We ran r2SCAN on SrRh₃Ga₂ [P6/mmm, No. 191] and found that its energy of formation is -0.7 eV per atom. When LaRu₂ [P6₃/mmc, No. 194] is calculated with r2SCAN, the energy of formation is -0.1 eV per atom. We ran r2SCAN on BaSr₂Au₄ [Immm, No. 71] and found that its energy of formation is -0.8 eV per atom. When La3CuO [Cmcm] is calculated with r2SCAN, the energy of formation is -1.2 eV per atom.